Simulation summary

compound & space group & case & method & remark & net magnetization [μB/atom] \\
\hline
MnGa2O4 & C2/m & - & BEEF-vdW & not the ground state & 0.71 \\
Mg30MnTiO32 & P4/mmm & - & r2SCAN+U & - & 0.05 \\
Ti3FeRu2 & P4/mmm, no. 123 & - & r2SCAN meta-GGA & - & 0.00 \\
BaRuCl6 & C2/c, no. 15 & - & r2SCAN+rVV10 & - & 0.00 \\
IOF5 & I4, no. 79 & - & HSE06+D3 & - & 0.00 \\
Zr3SnC2Sb & P2_1/m, no. 11 & - & r2SCAN meta-GGA & - & 0.00 \\
RaGdB12 & P4/mmm, no. 123 & - & r2SCAN meta-GGA & - & 0.00 \\
MnCrBO4 & Pnma & - & HSE06 hybrid DFT & - & 0.00 \\
CsGaOF2 & Pbcm & - & HSE06 hybrid DFT & - & 0.00 \\
hexagonal silver nickel oxide & P6_3/mmc, no. 194 & - & r2SCAN meta-GGA & - & 0.25 \\
MnIr2Sn4 & R-3m & - & HSE06 hybrid DFT & not the ground state; doubtful: it relaxed to a cell whose proportions differ from the given one's by over 8% & 0.58 \\
copper(II) niobate (CuNb2O6) & C2/m, no. 12 & - & DFT-LDA & not the ground state & 0.11 \\
MgPtBi & F-43m, no. 216 & - & r2SCAN+rVV10 & - & 0.00 \\
Mn2Pt3 & I4/mmm, no. 139 & - & OFR2 & not the ground state & 1.75 \\
YbFe2Si2 & I4/mmm, no. 139 & - & r2SCAN meta-GGA & - & 0.86 \\
SrMn2O4 & Pbcm, no. 57 & - & r2SCAN+U & - & 0.00 \\
ytterbium fluoride selenite (Yb(SeO3)F) & P2_1/c, no. 14 & - & r2SCAN meta-GGA & - & 0.17 \\
Be3GePN5 & P2_1, no. 4 & - & r2SCAN meta-GGA & - & 0.00 \\
LaAcCoAlO6 & F-43m, no. 216 & - & r2SCAN meta-GGA & - & 0.00 \\
FePO4 & I41/a & at 6 GPa & HSE06 hybrid DFT & - & 0.83 \\
SrV10O15 & Cmce, no. 64 & ε_[010] = +3%, uniaxial & PBEsol+SOC & - & 0.23 \\
Rb4Hf4Ge3O16 & Pc, no. 7 & - & r2SCANh & - & 0.00 \\
MnRh5Zn4 & P4/mmm & - & r2SCAN meta-GGA & - & 0.00 \\
K2IrCl2Br4 & C2/m, no. 12 & (001) surface, 11.7 Å slab & vdW-DF-cx & - & 0.00 \\
CsHgGa2Br8 & R-3, no. 148 & - & r2SCAN+rVV10 & - & 0.00 \\
C8H11Cl3CuN4O3 & P-1, no. 2 & - & r2SCAN+rVV10 & - & 0.03 \\
AlSi2ON3 & P2_1/m, no. 11 & - & r2SCAN meta-GGA & - & 0.00 \\
CoPdNi2 & R-3m & - & DFT (PBEsol) & - & 0.81 \\
Hf2Ni2Si3 & Cmcm, no. 63 & - & r2SCAN meta-GGA & - & 0.00 \\
Bi7V24AsO72 & C2, no. 5 & - & r2SCAN meta-GGA & - & 0.00 \\
WCoPt2 & P4/mmm, no. 123 & - & v2-sregTM & not the ground state & 0.44 \\
silver(I) dicyanamide (AgC2N3) & P2_1/m, no. 11 & - & r2SCAN+rVV10 & - & 0.00 \\